r²SCAN + spin-orbit coupling run on Mn3RuN (Pmmm) finished: magnetocrystalline anisotropy constant = 3.83 MJ/m³, MCA energy = 0.47 meV per magnetic atom
HSE06 hybrid DFT run on CsRbAg2Te2 (P-3m1), lattice parameters set to CsKAg2Te2 values finished: calculated Eg^dir = 1.415 eV